Calculated properties

Compound; Symmetry; Method; net spin moment [μB/atom]
IrNi5Ge2; Pbam, #55; r²SCAN; 0.15